Computed values

## InP (dopant: Cd, dopant density: 1×10¹⁵/cm³, applied strain: +0.5%)
effective-mass theory with HSE06 parameters and dopant level results
remark: the next with an even envelope
splitting to the next level: 24.3 meV

## Si-doped GaAs (1×10¹³ cm⁻³) under +0.35% strain
VASP (r2SCAN) results
remark: the next with an even envelope
splitting to the next level: 14.2 meV